First-principles data

tetragonal SrCuN (No. 131) was studied in DFT-r2SCAN, where its shortest Cu–N distance equals 1.87 Å and its shortest Sr–N distance equals 2.64 Å.